{"formula": "AlAgSiTe4", "sg": "I-4, No. 82", "case": "n-type carriers", "xc": "r²SCAN with spin–orbit coupling", "peak τ-scaled power factor σS²/τ at room temperature [×10¹⁰ W/(m K² s)]": 2.9, "peak τ-scaled power factor σS²/τ at 600 K [×10¹⁰ W/(m K² s)]": 9.4, "peak τ-scaled power factor σS²/τ at 900 K [×10¹⁰ W/(m K² s)]": 17}
{"formula": "LaBaTe2", "sg": "R-3m, No. 166", "case": "substitutional P on the Te site, site fraction 1/14", "xc": "DFT-PBEsol", "energy of substitution [eV]": 0.42}
{"formula": "VInF3", "sg": "C2/m", "case": "(110) surface, 11.1 Å film", "xc": "DFT-HSE06", "magnetization M [Bohr magnetons per atom]": 0.49}
{"formula": "NiTi2", "sg": "I4/mmm, No. 139", "xc": "DFT-r2SCAN", "shear modulus of elasticity [GPa]": 65, "E-modulus [GPa]": 171}
{"formula": "moncheite (platinum ditelluride)", "case": "Pt_Te–Te_Pt double antisite, charge: 0", "xc": "r²SCAN+rVV10", "ΔE for site exchange of a nearby atom pair [eV]": 2.44}
{"formula": "MoBe2O4", "sg": "Pnma, No. 62", "xc": "DFT-r2SCAN", "maximum local magnetic moment [μ_B]": 0.91, "volume magnetization μ0M [T]": 0.00, "ferromagnetic stabilization energy relative to the lowest competing magnetic order [meV per magnetic atom]": -4}
{"formula": "β-iron tetraphosphide", "xc": "DFT-r2SCAN", "ΔE(VB1–VB2) [eV]": 0.21}
{"formula": "B1 titanium carbide", "xc": "DFT-PBEsol", "heat of formation [eV per atom]": -0.91, "measured": "formation enthalpy = -184.5 kJ/mol (298 K)"}